| formula | symmetry | method | result |
|---|---|---|---|
| beta-tin silicon | I4₁/amd, no. 141 | MACE-MPA-0 (machine-learned potential) | volume of the conventional unit cell 60.70 Å³; number of atoms in the cell 4 |
| ordered BeSn₀.₅Si₀.₅N₂ | Ama2, no. 40 | SevenNet-0+D3(BJ) (machine-learned potential) | cell volume 306.6 Å³; number of atoms in the cell 32; volume per atom 9.581 Å³ |
| Ti2CoAl3 | P4/mmm | r2SCAN+rVV10 | unit-cell volume (Z = 1) 86.06 Å³ |
| NbS2Br2 | C2/m | r2SCAN+rVV10 | unit cell volume 487.0 Å³; number of atoms in the cell 20 |
| BaCaZr₂O₆ | Amm2, no. 38 | SevenNet-0 (machine-learned potential) | cell volume 297.2 Å³; number of formula units Z 2 |
| NaBaCdSb | F4̄3m, no. 216 | DFT (r2SCAN) | cell volume 526.2 Å³; number of formula units Z 4 |
| magnesium orthogermanate | Imma, no. 74 | hybrid DFT (HSE06) | conventional cell volume 288.1 Å³; number of formula units Z 4 |
| CuCoF₆ | C2/c, no. 15 | r2SCAN+U | volume of the unit cell 352.6 Å³; number of formula units Z 4 |
| HgAsO₃ | P3̄1m, no. 162 | vdW-DF3-opt2 | cell volume V 160.2 Å³; number of formula units Z 2; volume per atom 16.02 Å³ |
| Os₂S₅ | C2/m, no. 12 | DFT (r2SCAN) | volume of the conventional unit cell (Z = 2) 285.5 Å³ |
| WSTe | R3m, no. 160 | PBE+D3(BJ) | unit-cell volume (hexagonal axes, Z = 3) 183.1 Å³; volume per atom 20.35 Å³ |
| PbHgF₆ | R3̄, no. 148 | r2SCAN+rVV10 | unit-cell volume (hexagonal axes) 366.5 Å³; number of formula units Z 3 |